Computed values

CsCuZrS3 (No. 63) | r²SCAN | electron effective mass along the a axis 0.32 m₀ | effective electron mass in the c direction 11 m₀ | b-axis electron effective mass 20 m₀
Ti3O (No. 65) | r²SCAN | first-neighbor distance r(Ti–O) 2.04 Å